First-principles data

r²SCAN+rVV10 predicts that Ba1 Cl6 Cs1 In1 in No. 163 has a cell volume V of 653.4 Å³ and a number of formula units Z of 2.
r²SCAN gives TaMnGe in P-62m a cell volume of 134.8 Å³ and a number of formula units Z of 3.